Fr6BaF8 (Fm-3m) by r2SCAN shifted to the HSE06 gap → direct-transition absorption onset at α = 10 × 10⁴ cm⁻¹ 8.34 eV, coefficient of direct absorption for 589 nm light 0.00 per μm, theoretical maximum power conversion efficiency of a 0.5 μm thick solar cell from direct absorption 0.0 %